DFT results

Formula, Symmetry, System, Theory, Remark, Result
ordered Mg0.75Zn0.25S, P-43m, "substitutional Li on the Mg site (LiMg), under the most favorable growth conditions for the defect", r2SCAN with HSE06 band edges, -, formation energy at the VBM for charge state +1 0.95 eV; formation energy at the VBM for charge state 0 1.12 eV; formation energy at the VBM for charge state -1 2.25 eV
Tb3ONSe2, C2/m, "As on Se's site, site 4i at 0.37 0 0.53, in the growth that favours it most", r2SCAN with HSE06 band edges, further charges may be stable, formation energy at the VBM for charge state 0 1.43 eV; formation energy at the VBM for charge state -1 2.59 eV
ZnWN2, P63/mmc, "C on N's site, in equilibrium with the phases into which the crystal would decompose", r2SCAN with HSE06 band edges, -, formation energy at the VBM for charge state 0 1.24 eV; formation energy at the VBM for charge state -1 1.25 eV
CuBSe2, Pna2_1, "missing Se atom (VSe), under growth conditions most conducive to the defect, on the 4a site at (0.11, 0.14, 0.61)", r2SCAN with HSE06 band edges, further charges may be stable, formation energy at the VBM for charge state +2 1.62 eV; formation energy at the VBM for charge state +1 2.31 eV; formation energy at the VBM for charge state 0 2.15 eV; formation energy at the VBM for charge state -1 3.39 eV; formation energy at the VBM for charge state -2 4.24 eV
Cu2CdSnSe2S2, Fmm2, "Cu vacancy, in the growth that favours it most", r2SCAN with HSE06 band edges, -, formation energy at the VBM for charge state 0 0.86 eV; formation energy at the VBM for charge state -1 0.91 eV
ullmannite-type BiIrSe, -, "substitutional N on the Se site (NSe), under the most favorable growth conditions for the defect", r2SCAN with HSE06 band edges, -, formation energy at the VBM for charge state +3 3.19 eV; formation energy at the VBM for charge state +2 3.75 eV; formation energy at the VBM for charge state +1 3.62 eV; formation energy at the VBM for charge state 0 4.17 eV; formation energy at the VBM for charge state -1 4.83 eV
HgCd2Se2S, Cmc2_1, "substitutional F on the S site (FS), under the most favorable growth conditions for the defect", r2SCAN+rVV10 with HSE06 band edges, further charges may be stable, formation energy at the VBM for charge state +1 -0.05 eV; formation energy at the VBM for charge state -1 2.26 eV
C10H10Na2O8S2, P2_1/c, "substitutional N on the O site (NO), Wyckoff position 4e at (0.18, 0.61, 0.84), chemical potentials fixed by the host's decomposition products", r2SCAN+rVV10 with HSE06 band edges, -, formation energy at the VBM for charge state +1 2.18 eV; formation energy at the VBM for charge state 0 2.35 eV; formation energy at the VBM for charge state -1 5.31 eV
alpha-YSF, P4/nmm, "substitutional Mg on the Y site (MgY), under the most favorable growth conditions for the defect", r2SCAN with HSE06 band edges, further charges may be stable, formation energy at the VBM for charge state 0 1.98 eV; formation energy at the VBM for charge state -1 2.51 eV
hexagonal GaP, -, "Ga on the P site (GaP), under the most favorable growth conditions for the defect", r2SCAN with HSE06 band edges, -, formation energy at the VBM for charge state +1 1.61 eV; formation energy at the VBM for charge state 0 1.92 eV; formation energy at the VBM for charge state -1 2.62 eV; formation energy at the VBM for charge state -2 3.82 eV
ZnGa4As4S, R3m, "S on the As site (SAs), under growth conditions most conducive to the defect, on the 3a site at (0, 0, 0.95)", r2SCAN with HSE06 band edges, -, formation energy at the VBM for charge state +1 -0.44 eV; formation energy at the VBM for charge state 0 0.97 eV; formation energy at the VBM for charge state -1 3.09 eV
BaZnO2, P3_121, "substitutional Al on the Zn site (AlZn), under the most favorable growth conditions for the defect", r2SCAN with HSE06 band edges, further charges may be stable, formation energy at the VBM for charge state +1 -2.53 eV; formation energy at the VBM for charge state 0 1.38 eV
Sr2Ge3O8, C2/m, "interstitial H atom (H_i), under the most favorable growth conditions for the defect", r2SCAN with HSE06 band edges, -, formation energy at the VBM for charge state +1 -1.96 eV; formation energy at the VBM for charge state -1 5.64 eV
Sr(NO3)2, Pa-3, "interstitial Li atom (Li_i), μ_i fixed by the host's decomposition phases", r2SCAN with HSE06 band edges, further charges may be stable, formation energy at the VBM for charge state +1 -2.30 eV; formation energy at the VBM for charge state 0 1.96 eV
CdZnTe2, Cm, "interstitial Cd, in the growth that favours it most", r2SCAN+rVV10 with HSE06 band edges, -, formation energy at the VBM for charge state +2 0.00 eV; formation energy at the VBM for charge state +1 0.72 eV; formation energy at the VBM for charge state 0 1.71 eV; formation energy at the VBM for charge state -1 4.11 eV
palmierite-type Ba3(PO4)2, -, "O interstitial (O_i), under the most favorable growth conditions for the defect", r2SCAN with HSE06 band edges, -, formation energy at the VBM for charge state +2 1.41 eV; formation energy at the VBM for charge state +1 1.73 eV; formation energy at the VBM for charge state 0 2.84 eV; formation energy at the VBM for charge state -1 6.08 eV; formation energy at the VBM for charge state -2 9.95 eV